DFT results

S3 Ti1 (P2₁/m)
functional: HSE06+D3
cell volume V: 138.7 Å³
number of atoms in the cell: 8
volume per atom: 17.34 Å³

Ge4 Rh4 Sr3 (I-43m)
functional: r2SCAN
cell volume V (Z = 2): 457.6 Å³

Li3 O8 V5 (P2/m)
functional: r2SCAN+U
cell volume V: 146.4 Å³
number of atoms in the cell: 16

Ag2 Pd1 S1 (Cmcm)
functional: r2SCAN
cell volume V (Z = 4): 278.2 Å³
volume per atom: 17.39 Å³